Computed values

Formula	Symmetry	Case	Functional	Remark	Result	experiment
rhombohedral Na₂Zn(CO₃)₂	R3̄, rhombohedral	-	r2SCAN	-	average volume per atom 10 Å³ per atom	-
monoclinic Ag₂MnGaO₄	C2/m, monoclinic	-	r2SCAN	-	mass density 6.91 g/cm3; E_compound − E_competing phases 50 meV atom⁻¹; cohesive energy 4.31 eV/atom	-
cubic Cs₂NaTcCl₆	Fm3̄m, cubic	-	r2SCAN	-	highest magnetic moment on any atom 1.43 Bohr magnetons	-
Cs3AgO	P63/mmc	element: Ag	r2SCAN	-	r²SCAN minimum phonon wavenumber (q = 0 optical modes and cell-doubling modes) 11 cm⁻¹	-
tetragonal Hf₂Si	I4/mcm, tetragonal	-	PBE	-	D(E) averaged from about 0.2 eV below to about 0.2 eV above E_F 0.404 states/eV per atom	-
hexagonal MoB₂	P6/mmm, hexagonal	in the VB₂ lattice	r2SCAN	-	product of resistivity and electron mean free path along the c direction 4.095 10⁻¹⁶ Ω m²	-
rhombohedral RbMn₃CrO₈	R3̄m, rhombohedral	-	r2SCAN+rVV10	-	mass density 3.73 g/cm3; E_compound − E_competing phases 28 meV atom⁻¹; cohesive energy 5.08 eV/atom	-
triclinic Li₈V₉O₁₂(AsO₄)₇	P1, triclinic	-	r2SCAN+U	the magnetic order is undecided	magnetic moment per atom 0.1 μ_B/atom	-
monoclinic LaBr₄O₂(ClO₂)	Pc, monoclinic	-	r2SCAN+rVV10	-	min. optical phonon freq. (Γ point) 40 cm⁻¹; highest phonon frequency at Γ with the non-analytical term correction 800 cm⁻¹	-
orthorhombic CrClF	Pmmn, orthorhombic	-	r2SCAN+rVV10	-	highest magnetic moment on any atom 3.01 Bohr magnetons; saturation magnetisation μ_0M_s 0.00 T; energy change from FM to the most stable non-FM ordering -2 meV per magnetic atom	-
AlB2-type TiB₂	P6/mmm, hexagonal	-	r2SCAN	-	lowest Γ-point phonon frequency excluding acoustic modes (imaginary reported as negative) 519.4 cm⁻¹; phonon-limited basal-plane resistivity at room temperature 6.399 μΩ·cm; ρ_c (phonon-limited, 300 K) 8.084 μΩ·cm; e-ph coupling constant 0.126; average distance an electron travels between collisions at room temperature 37.43 nm	resistivity 9 μΩ cm (298 K), resistivity 6.5 μΩ cm (single crystal, along c, 293 K)
monoclinic Pb₄Bi₂O₇	C2/m, monoclinic	-	r2SCAN+rVV10	-	Bi EFG V_zz -52.05 10²¹ V/m²; EFG asymmetry parameter η at Bi 0.20; quadrupolar coupling constant C_Q of ²⁰⁹Bi 531.08 MHz	-
hexagonal Ag2O	P-3m1	+4.5% biaxial strain in the (0001) plane	r2SCAN	-	computed energy band gap 0.0 eV	unstrained Ag2O (Pn-3m): band gap 1.2 eV (approximate value)
orthorhombic YScBN₃	Imm2, orthorhombic	-	PET-OMat-S (machine-learned potential)	-	lowest Γ-point phonon frequency excluding acoustic modes (imaginary reported as negative) -747.8 cm⁻¹	-
tetragonal CSi₅	I4̄m2, tetragonal	-	LDA	-	computed energy band gap 0.0 eV	-
cubic K₄HI₃	Pm3̄m, cubic	-	LDA	-	mean electronic dielectric constant ε_∞ 3.070; direction-averaged n(0) 1.752; optical anisotropy Δn (n_e − n_o) 0.000	-
chalcopyrite Ga₀.₅Al₀.₅N	-	-	PBE	-	computed smallest direct gap 2.71 eV	-
rhombohedral BN	-	2D slab, 2L	rev-vdW-DF2	-	energy of cleavage 0.4 J/m^2	-
MgZn2-type ZrRu₂	-	-	PBE	-	rigidity modulus 65 GPa; Young's modulus E 178 GPa	-
gamma-MoC	-	+1.5% [112̄0] uniaxial strain	r2SCAN	-	e-ph coupling constant 0.185; average distance an electron travels between collisions at room temperature 21.77 nm	unstrained MoC (phase not stated): electron–phonon coupling constant 0.67
tetragonal Li₂SrGeTe₄	I4̄2m, tetragonal	-	r2SCAN+rVV10	-	mass density 4.72 g/cm3; E_compound − E_competing phases 6 meV atom⁻¹; cohesive energy 3.37 eV/atom	-
SrSeS	Ima2	-	r2SCAN+rVV10	-	mass density 4.32 g/cm3; E_compound − E_competing phases 53 meV atom⁻¹; cohesive energy 4.18 eV/atom	-
orthorhombic HfTiMo	Imma, orthorhombic	-	a learned potential, harmonic, on a structure that the potential relaxed and DFT didn't	-	minimum optical mode frequency at Γ from a machine-learning force field (MLFF, imaginary modes negative) 114 cm⁻¹; ML-potential frequency of the top Gamma-point phonon excluding the LO shift 333 cm⁻¹; lowest cell-doubling zone-boundary phonon frequency (MLIP, imaginary modes shown as negative) 61 cm⁻¹; most negative phonon frequency (MLIP, 0 if no imaginary modes) 0 cm⁻¹; upper limit of the phonon spectrum predicted by an ML potential 333 cm⁻¹; mean phonon frequency ⟨ω⟩ (MLIP) 151 cm⁻¹	-
tetragonal NaLiRa₂F₆	P4/mmm, tetragonal	-	r2SCAN+rVV10	-	min. optical phonon freq. (Γ point) 52 cm⁻¹; highest phonon frequency at Γ with the non-analytical term correction 562 cm⁻¹; mean wavenumber of the polar vibrational modes 113 cm⁻¹	-